We ran PET-OMat-S (machine-learned potential) on AlBaGe in No. 109 and found that its unit cell volume (Z = 4) is 342.5 Å³.
We ran rMS-RPBEl on ZnPbO3 in R32 and found that its unit cell volume (hexagonal axes) is 386.0 Å³ and its number of atoms in the cell is 30.
We ran r²SCAN+D4+SOC on Hg$_{4}$Cd$_{4}$S$_{7}$Se in No. 156 and found that its unit cell volume is 410.9 Å³, its number of formula units Z is 1 and its volume per atom is 25.68 Å³.
We ran r²SCAN+rVV10 on Hg$_{2}$MgS$_{3}$ in No. 44 and found that its unit cell volume (12 atoms) is 293.6 Å³ and its volume per atom is 24.47 Å³.
We ran r2SCAN meta-GGA on Sn$_{2}$InPt$_{9}$ in No. 123 and found that its unit cell volume (Z = 1) is 195.0 Å³.
When CoCu$_{3}$ in No. 221 is calculated with EAM (force field), the unit cell volume (Z = 1) is 46.56 Å³ and the volume per atom is 11.64 Å³.
When Bi$_{3}$Pb$_{7}$Te$_{8}$ in No. 164 is calculated with r2SCAN meta-GGA, the unit cell volume is 625.0 Å³ and the number of atoms in the cell is 18.
When Pb$_{2}$Sn$_{2}$Se$_{3}$Te in No. 123 is calculated with r2SCAN meta-GGA, the unit cell volume is 239.2 Å³ and the number of formula units Z is 1.
We ran DFT (PBEsol) on Ga$_{2}$InAsSb$_{2}$ in No. 156 and found that its unit cell volume (Z = 1) is 171.3 Å³.
We ran HSE06 hybrid DFT on PbSrF$_{6}$ in No. 148 and found that its unit cell volume (hexagonal axes, Z = 3) is 534.0 Å³.
We ran DFT-LDA on Nb5MoC3N3 in P3m1 and found that its unit cell volume (Z = 1) is 124.3 Å³.
When zircon-type VYO$_{4}$ is calculated with r2SCAN meta-GGA, the unit cell volume is 320.1 Å³, the number of atoms in the cell is 24 and the volume per atom is 13.34 Å³.
When Ba2RuTaO6 in P4/mmm is calculated with MACE-MPA-0 (machine-learned potential), the unit cell volume (10 atoms) is 140.2 Å³.
When ZrSiO$_{4}$ in No. 216 is calculated with MACE-MPA-0+D3(BJ) (machine-learned potential), the unit cell volume is 575.5 Å³ and the number of atoms in the cell is 24.
We ran HSE06 hybrid DFT on double perovskite BiLaSr$_{2}$O$_{6}$ and found that its unit cell volume is 315.0 Å³, its number of formula units Z is 2 and its volume per atom is 15.75 Å³.
When NiZn$_{2}$Ba in No. 166 is calculated with DFT (PBEsol), the unit cell volume (hexagonal axes, 12 atoms) is 260.6 Å³.
We ran r²SCAN+rVV10 on tetragonal GaAgS$_{2}$ and found that its unit cell volume (Z = 4) is 339.4 Å³.
When TeCl$_{3}$F$_{3}$ in No. 160 is calculated with r²SCAN+D4, the unit cell volume (hexagonal axes) is 517.0 Å³, the number of formula units Z is 3 and the volume per atom is 24.62 Å³.
We ran r2SCAN meta-GGA on Zr4AsO2S in P-6m2 and found that its unit cell volume is 123.6 Å³ and its number of formula units Z is 1.
When Bi$_{3}$InSe$_{2}$Te$_{4}$ in No. 44 is calculated with PET-MAD-S 1.6 (machine-learned potential), the unit cell volume is 626.4 Å³ and the number of atoms in the cell is 20.
We ran r2SCAN meta-GGA on Ga$_{2}$Cr$_{6}$GeCN$_{2}$ in No. 63 and found that its unit cell volume (48 atoms) is 558.7 Å³.
We ran WC on Ba3NAs in Pm-3m and found that its unit cell volume (Z = 1) is 154.7 Å³ and its volume per atom is 30.94 Å³.
We ran PET-OMat-S (machine-learned potential) on VFeCo$_{4}$S$_{8}$ in No. 160 and found that its unit cell volume (hexagonal axes) is 621.8 Å³ and its number of formula units Z is 3.
When Th$_{2}$S$_{3}$ in No. 62 is calculated with rVV10, the unit cell volume (Z = 4) is 481.8 Å³ and the volume per atom is 24.09 Å³.
We ran DFT (PBEsol) on Al$_{3}$W in No. 123 and found that its unit cell volume is 62.23 Å³, its number of formula units Z is 1 and its volume per atom is 15.56 Å³.
When SnPb$_{4}$Se$_{3}$Te$_{2}$ in No. 8 is calculated with DFT (PBE), the unit cell volume (20 atoms) is 633.7 Å³.
When SnTiSrBaO$_{6}$ in No. 82 is calculated with SevenNet-l3i5 (machine-learned potential), the unit cell volume (Z = 2) is 269.5 Å³.
When LuRb$_{3}$Br$_{6}$ in No. 148 is calculated with HSE06 hybrid DFT, the unit cell volume (hexagonal axes) is 1252 Å³ and the number of formula units Z is 3.
When Hg$_{4}$SSe$_{2}$Te in No. 25 is calculated with r²SCAN+D3(BJ)-ATM, the unit cell volume is 236.6 Å³, the number of atoms in the cell is 8 and the volume per atom is 29.58 Å³.
We ran PET-OMAD-S (machine-learned potential) on VTaN in No. 129 and found that its unit cell volume (6 atoms) is 68.00 Å³.
When Gd$_{3}$WO$_{9}$B in No. 173 is calculated with r2SCAN meta-GGA, the unit cell volume is 343.0 Å³ and the number of atoms in the cell is 28.
We ran MACE-MPA-0+D3(BJ) (machine-learned potential) on AuLaOS in No. 67 and found that its unit cell volume (16 atoms) is 296.3 Å³.